Calculations on a film of TmMg(100) on K₂S₃(010) with r2SCAN+rVV10 with HSE06 band edges (remark: this method failed a lab check: a barrier's change between two metals on one substrate; 4f levels left out) yield an n-type Schottky barrier of 1.18 eV and a p-type Schottky barrier of 1.19 eV.
Calculations on Zr3Ir on AlP(001) with r2SCAN with HSE06 band edges (remark: this method failed its lab check) yield an n-type Schottky barrier of 0.43 eV and a p-type Schottky barrier of 1.83 eV.
With r2SCAN+rVV10 with HSE06 band edges, we obtain for a film of LaCuO₃(01-12) on VFeSb(110) (remark: this method failed a lab check: a barrier's change between two metals on one substrate) an n-type Schottky barrier of 0.676 eV and a p-type Schottky barrier of 0.768 eV.
With r2SCAN+rVV10 with HSE06 band edges, we obtain for the Ag(111)/1L-BiOBr junction (remark: this method failed a lab check: a barrier's change between two contacts, against spectra) an n-type Schottky barrier of -0.435 eV and a p-type Schottky barrier of 3.55 eV.
Calculations on a film of Ag₂F(01-11) on CuGaTe₂(110) with r2SCAN+rVV10 with HSE06 band edges (remark: this method failed a lab check: a barrier's change between two metals on one substrate) yield an n-type Schottky barrier of 0.880 eV and a p-type Schottky barrier of 0.320 eV.
Calculations on WRh₃ on a GaN(10-10) substrate with r2SCAN with HSE06 band edges (remark: this method failed its lab check) yield an n-type Schottky barrier of 1.39 eV and a p-type Schottky barrier of 1.77 eV.
Calculations on a film of Ta₂Si(112) on tetragonal ZrO₂(100), coincidence cell 2 with r2SCAN+rVV10 with HSE06 band edges (remark: this method failed a lab check: a barrier's change between two metals on one substrate) yield an n-type Schottky barrier of 1.51 eV and a p-type Schottky barrier of 4.18 eV.
With r2SCAN+rVV10 with HSE06 band edges, we obtain for W(110) bonded to CaZrO₃(001) an n-type Schottky barrier of 1.65 eV.
Calculations on PdSi on a Si(001) substrate, with segregated La with r2SCAN with HSE06 band edges (remark: this method failed its lab check) yield an n-type Schottky barrier of 0.36 eV and a p-type Schottky barrier of 0.75 eV.
With r2SCAN with HSE06 band edges, we obtain for Nb₃Ir on a H-terminated diamond(110) substrate (remark: this method failed its lab check) an n-type Schottky barrier of 4.80 eV and a p-type Schottky barrier of 0.50 eV.
With r2SCAN with HSE06 band edges, we obtain for ScNiSi on an O-terminated diamond(001) substrate (remark: this method failed its lab check) an n-type Schottky barrier of 3.89 eV and a p-type Schottky barrier of 1.40 eV.
With r2SCAN+rVV10 with HSE06 band edges, we obtain for a film of MoSi₂(110) on MoSe₂(0001) (remark: this method failed a lab check: a barrier's change between two metals on one substrate) an n-type Schottky barrier of 0.411 eV and a p-type Schottky barrier of 0.990 eV.
With r2SCAN+rVV10 with HSE06 band edges, we obtain for a film of Nb₃B₄(001) on AgAlTe₂(101) (remark: this method failed a lab check: a barrier's change between two metals on one substrate) an n-type Schottky barrier of 1.10 eV and a p-type Schottky barrier of 0.857 eV.
With r2SCAN+rVV10 with HSE06 band edges, we obtain for a film of LaH₂(110) on RbCl(110) (remark: this method failed a lab check: a barrier's change between two metals on one substrate) an n-type Schottky barrier of 0.596 eV and a p-type Schottky barrier of 5.70 eV.
With r2SCAN+rVV10 with HSE06 band edges, we obtain for Co(0001) on HfO2(001) (tetragonal zirconia structure) an n-type Schottky barrier of 1.88 eV.
Calculations on I4/mmm TiAl3(112) on R-3c CaCO3(10-14) with r2SCAN+rVV10 with HSE06 band edges (remark: this method failed a lab check: a barrier's change between two metals on one substrate) yield an n-type Schottky barrier of 2.59 eV and a p-type Schottky barrier of 4.54 eV.
Calculations on Au(001)/GaAs(001) interface with Zn on the Ga site (1.56×10¹⁴ per cm²) with DFT-HSE06 (remark: an idealized interface; the same calculation in r2SCAN failed its lab check on Si and Ge) yield an electron Schottky barrier height of 0.92 eV and a Schottky barrier height for holes of 0.43 eV.
Calculations on Im-3m Nb(111) on Fm-3m SrF2(110), fit 4 with r2SCAN+rVV10 with HSE06 band edges (remark: this method failed a lab check: a barrier's change between two metals on one substrate) yield an n-type Schottky barrier of 2.06 eV and a p-type Schottky barrier of 7.01 eV.